Computed values

Formula; Symmetry; Method; Result
C6TaV5; C2/m; DFT (r2SCAN); "electrons per atom (filled shells, Ta 5d) 3.8; electrons per atom (filled shells, V 3d) 3.7; band centre from the Fermi level (filled shells, V 3d) -3.67 eV; electrons per atom (filled shells, C 2p) 3.3; band centre from the Fermi level (filled shells, C 2p) -4.55 eV"
CdF10Pb4; R-3m; DFT (r2SCAN); "electrons per atom (filled shells, Pb 6s) 1.9; band centre from the valence band top (filled shells, Pb 6s) -4.28 eV; electrons per atom (filled shells, Pb 6p) 0.7; band centre from the valence band top (filled shells, Pb 6p) -3.32 eV; electrons per atom (filled shells, Cd 4d) 10; band centre from the valence band top (filled shells, Cd 4d) -5.84 eV"
LaNOSr; Pmma; DFT (r2SCAN); "electrons per atom (filled shells, La 5d) 1.6; band centre from the valence band top (filled shells, La 5d) -2.08 eV; electrons per atom (filled shells, La 4f) 0.2; band centre from the valence band top (filled shells, La 4f) -1.51 eV; electrons per atom (filled shells, O 2p) 5.1; band centre from the valence band top (filled shells, O 2p) -2.92 eV"
Cu3Ni7; C2/m; DFT (r2SCAN); "electrons per atom (filled shells, Ni 3d) 8.9; band centre from the Fermi level (filled shells, Ni 3d) -1.97 eV; electrons per atom (filled shells, Cu 3d) 9.7; band centre from the Fermi level (filled shells, Cu 3d) -3.10 eV"
CdGe2Tm2; P4/mbm; DFT (r2SCAN); "electrons per atom (filled shells, Ge 4p) 3.2; band centre from the Fermi level (filled shells, Ge 4p) -3.10 eV"
C17H13F3N2O3S; P-1; r²SCAN+rVV10; "electrons per atom (filled shells, N 2p) 3.0; band centre from the valence band top (filled shells, N 2p) -4.60 eV; electrons per atom (filled shells, S 3p) 1.4; band centre from the valence band top (filled shells, S 3p) -6.09 eV; electrons per atom (filled shells, F 2p) 5.1; band centre from the valence band top (filled shells, F 2p) -6.01 eV"
Sr2Au4Ge3Bi; P-4m2; DFT (r2SCAN); "electrons per atom (filled shells, Au 5d) 9.7; band centre from the Fermi level (filled shells, Au 5d) -4.92 eV; electrons per atom (filled shells, Ge 4s) 1.7; band centre from the Fermi level (filled shells, Ge 4s) -8.41 eV; electrons per atom (filled shells, Ge 4p) 3.2; band centre from the Fermi level (filled shells, Ge 4p) -3.11 eV"
Lu2Au2Sn; P42/mnm; DFT (r2SCAN); "electrons per atom (filled shells, Sn 5s) 1.4; band centre from the Fermi level (filled shells, Sn 5s) -7.61 eV; electrons per atom (filled shells, Sn 5p) 2.9; band centre from the Fermi level (filled shells, Sn 5p) -2.98 eV"
C2H12F6N2Si; C2/c; r²SCAN+rVV10; "electrons per atom (filled shells, N 2p) 4.1; band centre from the valence band top (filled shells, N 2p) -5.25 eV; electrons per atom (filled shells, H 1s) 0.6; band centre from the valence band top (filled shells, H 1s) -4.44 eV; electrons per atom (filled shells, Si 3p) 0.6; band centre from the valence band top (filled shells, Si 3p) -3.86 eV"
NaP; P212121; DFT (r2SCAN); "electrons per atom (filled shells, P 3p) 3.9; band centre from the valence band top (filled shells, P 3p) -3.00 eV"
AuLa2Pd3Zn4; P-4m2; DFT (r2SCAN); "electrons per atom (filled shells, Au 5d) 9.7; band centre from the Fermi level (filled shells, Au 5d) -5.03 eV; electrons per atom (filled shells, Zn 3d) 10; band centre from the Fermi level (filled shells, Zn 3d) -7.40 eV"
CEu2GeO7; P-1; DFT (r2SCAN); "electrons per atom (filled shells, Ge 4p) 1.0; band centre from the valence band top (filled shells, Ge 4p) -4.11 eV; electrons per atom (filled shells, C 2p) 1.4; band centre from the valence band top (filled shells, C 2p) -6.06 eV; electrons per atom (filled shells, O 2p) 4.8; band centre from the valence band top (filled shells, O 2p) -2.70 eV"
Ag4AlAu5; P4/mmm; DFT (r2SCAN); "electrons per atom (filled shells, Ag 4d) 9.9; band centre from the Fermi level (filled shells, Ag 4d) -4.61 eV; electrons per atom (filled shells, Au 5d) 9.7; band centre from the Fermi level (filled shells, Au 5d) -4.73 eV; electrons per atom (filled shells, Al 3p) 2.5; band centre from the Fermi level (filled shells, Al 3p) -5.17 eV"
InRuSc; I4mm; DFT (r2SCAN); "electrons per atom (filled shells, In 5p) 2.2; band centre from the valence band top (filled shells, In 5p) -2.99 eV"
BaGa4Pt2; Immm; DFT (r2SCAN); "electrons per atom (filled shells, Ga 4p) 2.2; band centre from the Fermi level (filled shells, Ga 4p) -3.38 eV"
Ba2CeO6Pb; P21/c; DFT (r2SCAN); "electrons per atom (filled shells, Ba 5p) 5.9; band centre from the valence band top (filled shells, Ba 5p) -10.70 eV; electrons per atom (filled shells, Pb 6s) 1.0; band centre from the valence band top (filled shells, Pb 6s) -6.41 eV; electrons per atom (filled shells, Pb 6p) 0.9; band centre from the valence band top (filled shells, Pb 6p) -2.96 eV"
Ni4Sc3Sn2; P-3m1; DFT (r2SCAN); "electrons per atom (filled shells, Sn 5p) 3.3; band centre from the Fermi level (filled shells, Sn 5p) -3.50 eV"
Br4F2K2Mo; Fmmm; r²SCAN+U+rVV10; "electrons per atom (filled shells, F 2p) 5.5; band centre from the valence band top (filled shells, F 2p) -4.06 eV"
C12H14N8S2; C2/c; r²SCAN+rVV10; "electrons per atom (filled shells, S 3p) 3.9; band centre from the valence band top (filled shells, S 3p) -2.88 eV"
AlGa6In; Amm2; DFT (r2SCAN); "electrons per atom (filled shells, Ga 4p) 1.8; band centre from the Fermi level (filled shells, Ga 4p) -3.99 eV; electrons per atom (filled shells, Al 3p) 1.8; band centre from the Fermi level (filled shells, Al 3p) -4.40 eV"
Ag2GeTe4Zn; I-4; r²SCAN+rVV10; "electrons per atom (filled shells, Ge 4p) 2.4; electrons per atom (filled shells, Te 5s) 1.8; band centre from the valence band top (filled shells, Te 5s) -11.47 eV; electrons per atom (filled shells, Te 5p) 4.6; band centre from the valence band top (filled shells, Te 5p) -2.86 eV"
C18H34N4O10U; P-1; r²SCAN+rVV10; "electrons per atom (filled shells, U 5f) 2.6; band centre from the valence band top (filled shells, U 5f) -2.04 eV; electrons per atom (filled shells, C 2p) 3.0; band centre from the valence band top (filled shells, C 2p) -3.99 eV; electrons per atom (filled shells, O 2p) 4.4; band centre from the valence band top (filled shells, O 2p) -3.29 eV"
C16H24O6; P-1; r²SCAN+rVV10; "electrons per atom (filled shells, C 2p) 2.8; band centre from the valence band top (filled shells, C 2p) -4.82 eV; electrons per atom (filled shells, H 1s) 0.7; band centre from the valence band top (filled shells, H 1s) -4.95 eV; electrons per atom (filled shells, O 2p) 4.5; band centre from the valence band top (filled shells, O 2p) -4.36 eV"
BLi2NaO8P2; P-1; DFT (r2SCAN); "electrons per atom (filled shells, B 2p) 1.1; band centre from the valence band top (filled shells, B 2p) -6.56 eV; electrons per atom (filled shells, P 3p) 1.1; band centre from the valence band top (filled shells, P 3p) -5.07 eV; electrons per atom (filled shells, O 2p) 5.1; band centre from the valence band top (filled shells, O 2p) -2.67 eV"
CaCu4In; F-43m; DFT (r2SCAN); "electrons per atom (filled shells, Cu 3d) 9.8; band centre from the Fermi level (filled shells, Cu 3d) -2.90 eV; electrons per atom (filled shells, In 5s) 1.4; band centre from the Fermi level (filled shells, In 5s) -5.73 eV; electrons per atom (filled shells, In 5p) 3.0; band centre from the Fermi level (filled shells, In 5p) -2.56 eV"
MnO6Pb2Pu; C2/m; r²SCAN+U; "electrons per atom (filled shells, Pb 6s) 1.8; band centre from the valence band top (filled shells, Pb 6s) -5.72 eV; electrons per atom (filled shells, Pb 6p) 0.9; band centre from the valence band top (filled shells, Pb 6p) -3.19 eV; electrons per atom (filled shells, Mn 3d) 4.9; band centre from the valence band top (filled shells, Mn 3d) -3.47 eV"
C3H2Cl3N3; P21/c; r²SCAN+rVV10; "electrons per atom (filled shells, C 2p) 2.0; band centre from the valence band top (filled shells, C 2p) -5.16 eV; electrons per atom (filled shells, H 1s) 0.5; band centre from the valence band top (filled shells, H 1s) -7.44 eV; electrons per atom (filled shells, N 2p) 3.7; band centre from the valence band top (filled shells, N 2p) -3.55 eV"
AsCo2LaN; Cmcm; DFT (r2SCAN); "electrons per atom (filled shells, La 5d) 1.8; band centre from the Fermi level (filled shells, La 5d) -3.21 eV; electrons per atom (filled shells, La 4f) 0.3; band centre from the Fermi level (filled shells, La 4f) -2.15 eV; electrons per atom (filled shells, Co 3d) 7.7; band centre from the Fermi level (filled shells, Co 3d) -2.35 eV"
Cu5IrZr6; Cmmm; DFT (r2SCAN); "electrons per atom (filled shells, Zr 4d) 3.2; band centre from the Fermi level (filled shells, Zr 4d) -2.19 eV; electrons per atom (filled shells, Ir 5d) 7.9; band centre from the Fermi level (filled shells, Ir 5d) -3.51 eV; electrons per atom (filled shells, Cu 3d) 9.6; band centre from the Fermi level (filled shells, Cu 3d) -3.33 eV"
B2CLaRh2; I4/mmm; DFT (r2SCAN); "electrons per atom (filled shells, B 2p) 2.4; band centre from the Fermi level (filled shells, B 2p) -4.26 eV; electrons per atom (filled shells, C 2p) 3.3; band centre from the Fermi level (filled shells, C 2p) -4.01 eV"
CoNbRhZn; F-43m; DFT (r2SCAN); "electrons per atom (filled shells, Zn 3d) 9.9; band centre from the Fermi level (filled shells, Zn 3d) -7.25 eV"
BrCl2Fe; Imma; r²SCAN+U+rVV10; "electrons per atom (filled shells, Fe 3d) 5.9; band centre from the valence band top (filled shells, Fe 3d) -6.29 eV; electrons per atom (filled shells, Br 4p) 5.4; band centre from the valence band top (filled shells, Br 4p) -1.88 eV; electrons per atom (filled shells, Cl 3p) 5.5; band centre from the valence band top (filled shells, Cl 3p) -2.98 eV"